Simulation summary

formula & symmetry & method & result \\
\hline
ZrNbN2 & P4/mmm & PET-OMat-S (machine-learned potential) & cell volume (Z = 1) 46.28 Å³; volume per atom 11.57 Å³ \\
Pt3Cu5 & I-4m2 & r2SCAN meta-GGA & unit cell volume 209.1 Å³; number of atoms in the cell 16; volume per atom 13.07 Å³ \\